First-principles data

Calculations on tetragonal Ti₄VGe₃ (space group I4/mcm, tetragonal) with r2SCAN+DMFT at 600 K with a fixed double counting, paramagnetic yield a paramagnet's gap by DMFT of 0.0 eV, a mass enhancement by DMFT of 1.25, an electronic heat capacity coefficient γ by DMFT, per formula unit of 17.7 mJ/(mol K²), an instantaneous local moment by DMFT of 1.864 μB and a lasting local moment by DMFT of 0.27 μB.